Simulation summary

With PET-OMAD-S (machine-learned potential), we obtain for B1 ScS a conventional cell volume of 136.2 Å³, a number of atoms in the cell of 8 and a volume per atom of 17.02 Å³.
With LDA, we obtain for Xe (space group Pm3̄n) a conventional cell volume (8 atoms) of 426.7 Å³.
With r²SCAN, we obtain for Al₈P₅As₃ (space group Amm2) a conventional cell volume of 684.6 Å³ and a number of atoms in the cell of 32.
Calculations on Hg₄S₃Se (space group P3m1) with SevenNet-l3i5 (machine-learned potential) yield a conventional cell volume of 224.3 Å³, a number of formula units Z of 1 and a volume per atom of 28.04 Å³.
With GGA-PBEsol, we obtain for CdCu₂GeS₂Se₂ (space group Fmm2) a conventional cell volume of 669.4 Å³ and a number of formula units Z of 4.
Calculations on SiGe (space group R-3m) with PET-MAD-S 1.6 (machine-learned potential) yield a conventional cell volume (hexagonal axes) of 256.8 Å³ and a number of atoms in the cell of 12.
Calculations on V2Mn3Ga (space group Cmmm) with r²SCAN yield a conventional cell volume (12 atoms) of 165.0 Å³ and a volume per atom of 13.75 Å³.
With SevenNet-0 (machine-learned potential), we obtain for Al₂GeSiO₇ (space group Cm) a conventional cell volume (22 atoms) of 236.9 Å³.
With GGA-PBEsol, we obtain for B3 BeSe a conventional cell volume of 135.4 Å³ and a number of formula units Z of 4.
Calculations on AlZnAsSe (space group Pmm2) with r²SCAN+rVV10 yield a conventional cell volume (8 atoms) of 181.4 Å³.
Calculations on SnGa₂MgN₄ (space group I4̄2m) with r²SCAN+rVV10 yield a conventional cell volume of 199.8 Å³ and a number of atoms in the cell of 16.
With GGA-PBEsol, we obtain for HgAg₂GeTe₄ (space group I4̄) a conventional cell volume (16 atoms) of 498.3 Å³.
Calculations on GaCu₆ (space group R3̄m) with r²SCAN yield a conventional cell volume (hexagonal axes, 21 atoms) of 249.3 Å³.
With rigid-ion Morse (force field), we obtain for ZrGeSi₂O₈ (space group I4̄) a conventional cell volume of 236.9 Å³, a number of atoms in the cell of 24 and a volume per atom of 9.870 Å³.
Calculations on Bi₂P₂Te₄IBr₃ (space group Cm) with r²SCAN+D3(BJ) yield a conventional cell volume of 783.9 Å³ and a number of formula units Z of 2.
Calculations on In2B2P3As (space group Pmm2) with GGA-PBEsol yield a conventional cell volume of 144.9 Å³ and a number of atoms in the cell of 8.